formula, space group, case, theory, ΔE_f(q = +3) with the Fermi energy at the VBM [eV], ΔE_f(q = +2) with the Fermi energy at the VBM [eV], ΔE_f(q = 0) with the Fermi energy at the VBM [eV], ΔE_f(q = -1) with the Fermi energy at the VBM [eV]
GeTe2O6, P21/c, "point defect N(O), Wyckoff site 4e at 0.29, 0.15, 0.99, growth conditions giving the lowest defect formation energy", r²SCAN with HSE06 band edges, 0.25, 1.49, 3.93, 6.04